Calculated properties

With vdW-DF2, we obtain for Sr3Sc2HfO9 [P-3m1] an average DOS within approximately ±0.4 eV of the Fermi level of 0.752 states/eV per atom.
With r²SCAN, we obtain for cubic Ag4BiSb [F-43m, #216] an unscreened Drude plasma frequency ħω_p of 5.72 eV, a lowest plasmon frequency of 11.75 eV, a Q_LSP (−ε′/ε″) at 633 nm of 0.57, a solar-weighted absorptance of an optically thick sample of 32 %, a visible light transmittance of a 10 nm film of 20 % and an average imaginary part of the interband relative permittivity (800–2500 nm) of 40.